| crystal | space group | method | remark | result |
|---|---|---|---|---|
| Sc4ZnN2S | P-6m2 | DFT-r2SCAN | - | E_hull 107 meV/atom; cohesive energy 5.38 eV atom⁻¹; total density of states (TDOS) at EF 0.50 per eV per atom; bare electronic specific heat coefficient γ 9.36 mJ/(mol K²); density 4.19 g/cm3 |
| V4Ta2Si3C3 | C2/c | DFT-r2SCAN | - | E_hull 63 meV/atom; cohesive energy 6.54 eV atom⁻¹; total density of states (TDOS) at EF 0.54 per eV per atom; bare electronic specific heat coefficient γ 15.2 mJ/(mol K²); density 7.96 g/cm3; DFT+SOC formation energy -0.582 eV atom⁻¹ |
| GaZnNi2 | Fm-3m | DFT-r2SCAN | - | E_hull 3 meV/atom; cohesive energy 3.74 eV atom⁻¹; total density of states (TDOS) at EF 0.50 per eV per atom; bare electronic specific heat coefficient γ 4.76 mJ/(mol K²); density 8.94 g/cm3 |
| Ca2Rh3 | Cmce | DFT-r2SCAN | - | E_hull 72 meV/atom; cohesive energy 4.45 eV atom⁻¹; total density of states (TDOS) at EF 0.60 per eV per atom; bare electronic specific heat coefficient γ 7.05 mJ/(mol K²); density 6.36 g/cm3 |
| AuAg2La3 | P4/mmm | DFT-r2SCAN | - | E_hull 26 meV/atom; cohesive energy 3.95 eV atom⁻¹; total density of states (TDOS) at EF 0.76 per eV per atom; bare electronic specific heat coefficient γ 10.74 mJ/(mol K²); density 8.36 g/cm3; DFT+SOC formation energy -0.462 eV atom⁻¹ |
| Ga16Ru7Sc6 | Fm-3m | DFT-r2SCAN | - | E_hull 46 meV/atom; cohesive energy 4.48 eV atom⁻¹; total density of states (TDOS) at EF 0.47 per eV per atom; bare electronic specific heat coefficient γ 32.2 mJ/(mol K²); density 7.42 g/cm3 |
| IrZn2BiO8 | Cmmm | DFT-r2SCAN | - | E_hull 81 meV/atom; cohesive energy 3.91 eV atom⁻¹; total density of states (TDOS) at EF 0.13 per eV per atom; bare electronic specific heat coefficient γ 3.7 mJ/(mol K²); density 7.92 g/cm3; DFT+SOC formation energy -0.960 eV atom⁻¹ |
| Al3Ga2Ag | C2/m | DFT-r2SCAN | - | E_hull 77 meV/atom; cohesive energy 3.16 eV atom⁻¹; total density of states (TDOS) at EF 0.38 per eV per atom; bare electronic specific heat coefficient γ 5.46 mJ/(mol K²); density 5.50 g/cm3 |
| Pt2Ge3 | P63/mmc | DFT-r2SCAN | - | E_hull 53 meV/atom; cohesive energy 4.95 eV atom⁻¹; total density of states (TDOS) at EF 0.33 per eV per atom; bare electronic specific heat coefficient γ 3.90 mJ/(mol K²); density 11.36 g/cm3; DFT+SOC formation energy -0.339 eV atom⁻¹ |
| In3PtY3Si2 | P-62m | DFT-r2SCAN | - | E_hull 80 meV/atom; cohesive energy 4.64 eV atom⁻¹; total density of states (TDOS) at EF 0.48 per eV per atom; bare electronic specific heat coefficient γ 10.08 mJ/(mol K²); density 7.34 g/cm3; DFT+SOC formation energy -0.796 eV atom⁻¹ |
| AgCuPd2F8 | C2/m | r2SCAN+U | - | E_hull 72 meV/atom; total density of states (TDOS) at EF 0.48 per eV per atom; bare electronic specific heat coefficient γ 13.6 mJ/(mol K²); density 5.47 g/cm3 |
| W2CaO6 | Pmn21 | DFT-r2SCAN | - | E_hull 70 meV/atom; cohesive energy 6.44 eV atom⁻¹; total density of states (TDOS) at EF 0.23 per eV per atom; bare electronic specific heat coefficient γ 4.95 mJ/(mol K²); density 7.40 g/cm3; DFT+SOC formation energy -2.539 eV atom⁻¹ |
| CoSr2Ge2 | C2/m | DFT-r2SCAN | - | E_hull 153 meV/atom; cohesive energy 3.64 eV atom⁻¹; total density of states (TDOS) at EF 0.31 per eV per atom; bare electronic specific heat coefficient γ 3.60 mJ/(mol K²); density 5.14 g/cm3 |
| Rh3In2Sb | Cmcm | DFT-r2SCAN | - | E_hull 111 meV/atom; cohesive energy 4.36 eV atom⁻¹; total density of states (TDOS) at EF 0.32 per eV per atom; bare electronic specific heat coefficient γ 4.56 mJ/(mol K²); density 9.55 g/cm3; DFT+SOC formation energy -0.410 eV atom⁻¹ |
| Ru2RhPt6 | C2/m | DFT-r2SCAN | - | E_hull 39 meV/atom; cohesive energy 5.78 eV atom⁻¹; total density of states (TDOS) at EF 1.33 per eV per atom; bare electronic specific heat coefficient γ 28.26 mJ/(mol K²); density 18.47 g/cm3; DFT+SOC formation energy 0.011 eV atom⁻¹ |
| Ni3Fe5Y2B2 | P6mm | DFT-r2SCAN | - | E_hull 21 meV/atom; cohesive energy 5.11 eV atom⁻¹; total density of states (TDOS) at EF 0.39 per eV per atom; bare electronic specific heat coefficient γ 11.0 mJ/(mol K²); density 7.03 g/cm3 |
| Ru3TaY2 | Cmmm | DFT-r2SCAN | - | E_hull 0.0 meV/atom; cohesive energy 6.26 eV atom⁻¹; total density of states (TDOS) at EF 0.28 per eV per atom; bare electronic specific heat coefficient γ 3.96 mJ/(mol K²); density 10.09 g/cm3; DFT+SOC formation energy -0.417 eV atom⁻¹ |
| ZrAtBr2 | Ama2 | r2SCAN+rVV10 | - | E_hull 9 meV/atom; total density of states (TDOS) at EF 0.11 per eV per atom; bare electronic specific heat coefficient γ 1.00 mJ/(mol K²); density 5.56 g/cm3; DFT+SOC formation energy -1.281 eV atom⁻¹ |
| Pd14RhMg | Amm2 | DFT-r2SCAN | - | E_hull 37 meV/atom; cohesive energy 4.13 eV atom⁻¹; total density of states (TDOS) at EF 1.10 per eV per atom; bare electronic specific heat coefficient γ 41.6 mJ/(mol K²); density 11.22 g/cm3 |
| Tb5Au2Bi | I4/mcm | DFT-r2SCAN | 4f levels left out | E_hull 12 meV/atom; total density of states (TDOS) at EF 0.80 per eV per atom; bare electronic specific heat coefficient γ 15.04 mJ/(mol K²); density 10.7 g/cm3; DFT+SOC formation energy -0.812 eV atom⁻¹ |
| Rh2Sc3Y2 | C2/m | DFT-r2SCAN | - | E_hull 27 meV/atom; cohesive energy 5.06 eV atom⁻¹; total density of states (TDOS) at EF 0.97 per eV per atom; bare electronic specific heat coefficient γ 16.03 mJ/(mol K²); density 5.35 g/cm3 |
| In2AgSr | Cmcm | DFT-r2SCAN | - | E_hull 23 meV/atom; cohesive energy 2.81 eV atom⁻¹; total density of states (TDOS) at EF 0.32 per eV per atom; bare electronic specific heat coefficient γ 3.04 mJ/(mol K²); density 6.78 g/cm3 |
| ordered SrIn1.5Ga0.5 | Cm | DFT-r2SCAN | - | E_hull 46 meV/atom; cohesive energy 2.84 eV atom⁻¹; total density of states (TDOS) at EF 0.26 per eV per atom; bare electronic specific heat coefficient γ 1.83 mJ/(mol K²); density 5.76 g/cm3 |
| Co6Ge2P | P-62m | DFT-r2SCAN | - | E_hull 81 meV/atom; cohesive energy 4.51 eV atom⁻¹; total density of states (TDOS) at EF 0.31 per eV per atom; bare electronic specific heat coefficient γ 6.66 mJ/(mol K²); density 8.53 g/cm3 |
| GaNiHf4 | I422 | DFT-r2SCAN | - | E_hull 54 meV/atom; cohesive energy 5.84 eV atom⁻¹; total density of states (TDOS) at EF 0.99 per eV per atom; bare electronic specific heat coefficient γ 13.98 mJ/(mol K²); density 12.49 g/cm3; DFT+SOC formation energy -0.352 eV atom⁻¹ |
| Ni3As | I-4 | DFT-r2SCAN | - | E_hull 31 meV/atom; cohesive energy 4.37 eV atom⁻¹; total density of states (TDOS) at EF 0.51 per eV per atom; bare electronic specific heat coefficient γ 4.80 mJ/(mol K²); density 8.91 g/cm3 |
| AlPt4Y2Si3 | P-4m2 | DFT-r2SCAN | - | E_hull 0.0 meV/atom; cohesive energy 6.06 eV atom⁻¹; total density of states (TDOS) at EF 0.49 per eV per atom; bare electronic specific heat coefficient γ 11.5 mJ/(mol K²); density 10.22 g/cm3; DFT+SOC formation energy -1.195 eV atom⁻¹ |
| SnRh2La2 | Immm | DFT-r2SCAN | - | E_hull 36 meV/atom; cohesive energy 5.25 eV atom⁻¹; total density of states (TDOS) at EF 0.82 per eV per atom; bare electronic specific heat coefficient γ 9.65 mJ/(mol K²); density 8.52 g/cm3; DFT+SOC formation energy -0.850 eV atom⁻¹ |
| Zn2Ag3Cu3 | Amm2 | DFT-r2SCAN | - | E_hull 99 meV/atom; cohesive energy 2.87 eV atom⁻¹; total density of states (TDOS) at EF 0.25 per eV per atom; bare electronic specific heat coefficient γ 4.64 mJ/(mol K²); density 9.37 g/cm3 |
| La4ON3 | Cmmm | DFT-r2SCAN | - | E_hull 0.0 meV/atom; cohesive energy 6.09 eV atom⁻¹; total density of states (TDOS) at EF 0.20 per eV per atom; bare electronic specific heat coefficient γ 3.68 mJ/(mol K²); density 7.00 g/cm3 |
| Au2PtPd3 | P4/mmm | DFT-r2SCAN | - | E_hull 22 meV/atom; cohesive energy 4.20 eV atom⁻¹; total density of states (TDOS) at EF 0.73 per eV per atom; bare electronic specific heat coefficient γ 10.38 mJ/(mol K²); density 15.9 g/cm3; DFT+SOC formation energy -0.075 eV atom⁻¹ |
| BiPt4La | F-43m | DFT-r2SCAN | - | E_hull 94 meV/atom; cohesive energy 5.52 eV atom⁻¹; total density of states (TDOS) at EF 0.39 per eV per atom; bare electronic specific heat coefficient γ 5.58 mJ/(mol K²); density 15.96 g/cm3; DFT+SOC formation energy -0.643 eV atom⁻¹ |